Calculated properties

We ran r2SCAN+rVV10 on BiS4Ta (space group C2/m) and found that its elastic stiffness constant C11 is 41.3 GPa, its elastic stiffness constant C12 is 10.2 GPa, its elastic stiffness constant C13 is 32.3 GPa, its elastic stiffness constant C22 is 125 GPa, its elastic stiffness constant C23 is 28.2 GPa and its elastic stiffness constant C33 is 94.3 GPa. When C12H24CdN10O10 (space group P-1) is calculated with r2SCAN+rVV10, the elastic stiffness constant C45 is -6.2 GPa, the elastic stiffness constant C46 is 0.9 GPa and the elastic stiffness constant C56 is -2.1 GPa. When Bi2CoZr4 (space group I4/mcm) is calculated with r2SCAN, the elastic stiffness constant C11 is 146 GPa, the elastic stiffness constant C12 is 47.3 GPa, the elastic stiffness constant C13 is 51.3 GPa, the elastic stiffness constant C33 is 178 GPa, the elastic stiffness constant C44 is 45.2 GPa and the elastic stiffness constant C66 is 58.2 GPa. We ran r2SCAN+rVV10 on C12H12CoN8 (space group P21/c) and found that its elastic stiffness constant C44 is 10.0 GPa, its elastic stiffness constant C55 is 18.8 GPa, its elastic stiffness constant C66 is 9.7 GPa, its elastic stiffness constant C15 is 9.3 GPa, its elastic stiffness constant C25 is 1.9 GPa and its elastic stiffness constant C35 is 16.8 GPa. We ran r2SCAN on RhV7 (space group I4/mmm) and found that its elastic stiffness constant C11 is 295 GPa, its elastic stiffness constant C12 is 196 GPa, its elastic stiffness constant C13 is 151 GPa, its elastic stiffness constant C33 is 342 GPa, its elastic stiffness constant C44 is 52.1 GPa and its elastic stiffness constant C66 is 113 GPa. When Au2Ga2Mg2Y (space group R-3m) is calculated with r2SCAN, the elastic stiffness constant C11 is 161 GPa, the elastic stiffness constant C12 is 69.3 GPa, the elastic stiffness constant C13 is 62.5 GPa, the elastic stiffness constant C33 is 75.1 GPa, the elastic stiffness constant C44 is 39.6 GPa and the elastic stiffness constant C14 is -6.9 GPa. We ran r2SCAN on O4Pd2Y (space group I4_1/a) and found that its elastic stiffness constant C11 is 245 GPa, its elastic stiffness constant C12 is 131 GPa, its elastic stiffness constant C13 is 126 GPa, its elastic stiffness constant C33 is 340 GPa, its elastic stiffness constant C44 is 68.6 GPa and its elastic stiffness constant C66 is 72.6 GPa. When AgSeY2 (space group Cmcm) is calculated with r2SCAN, the elastic stiffness constant C11 is 111 GPa, the elastic stiffness constant C12 is 35.1 GPa, the elastic stiffness constant C13 is 75.1 GPa, the elastic stiffness constant C22 is 148 GPa, the elastic stiffness constant C23 is 46.2 GPa and the elastic stiffness constant C33 is 113 GPa. When AsAuSe (space group P2_1/c) is calculated with r2SCAN+rVV10, the elastic stiffness constant C11 is 157 GPa, the elastic stiffness constant C12 is 18.9 GPa, the elastic stiffness constant C13 is 16.4 GPa, the elastic stiffness constant C22 is 124 GPa, the elastic stiffness constant C23 is 28.4 GPa and the elastic stiffness constant C33 is 34.2 GPa. When As4Ge3 (space group P-43m) is calculated with r2SCAN, the elastic stiffness constant C11 is 91.3 GPa, the elastic stiffness constant C12 is 37.4 GPa and the elastic stiffness constant C44 is 43.0 GPa. When Cs2Ca2P6O18·2H2O (space group P2_1/c) is calculated with r2SCAN, the elastic stiffness constant C11 is 59.7 GPa, the elastic stiffness constant C12 is 25.1 GPa, the elastic stiffness constant C13 is 21.7 GPa, the elastic stiffness constant C22 is 53.5 GPa, the elastic stiffness constant C23 is 16.7 GPa and the elastic stiffness constant C33 is 54.2 GPa. We ran r2SCAN+rVV10 on GaSe (space group C2/m) and found that its elastic stiffness constant C11 is 105 GPa, its elastic stiffness constant C12 is 17.2 GPa, its elastic stiffness constant C13 is 27.1 GPa, its elastic stiffness constant C22 is 97.1 GPa, its elastic stiffness constant C23 is 10.9 GPa and its elastic stiffness constant C33 is 14.7 GPa. We ran r2SCAN+rVV10 on AgAuSe (space group P2_1) and found that its elastic stiffness constant C46 is 3.7 GPa. When MgS3Y2 (space group P-3m1) is calculated with r2SCAN, the elastic stiffness constant C11 is 143 GPa, the elastic stiffness constant C12 is 49.1 GPa, the elastic stiffness constant C13 is 67.2 GPa, the elastic stiffness constant C33 is 140 GPa, the elastic stiffness constant C44 is 62.4 GPa and the elastic stiffness constant C14 is 13.9 GPa. We ran r2SCAN on B3O6Sc (space group C2) and found that its elastic stiffness constant C11 is 124 GPa, its elastic stiffness constant C12 is 96.0 GPa, its elastic stiffness constant C13 is 75.2 GPa, its elastic stiffness constant C22 is 95.4 GPa, its elastic stiffness constant C23 is 54.2 GPa and its elastic stiffness constant C33 is 264 GPa. When Mg3Sr2Zn2 (space group C2/m) is calculated with r2SCAN, the elastic stiffness constant C44 is 28.9 GPa, the elastic stiffness constant C55 is 10.2 GPa, the elastic stiffness constant C66 is 24.1 GPa, the elastic stiffness constant C15 is -0.1 GPa, the elastic stiffness constant C25 is 1.7 GPa and the elastic stiffness constant C35 is -1.7 GPa.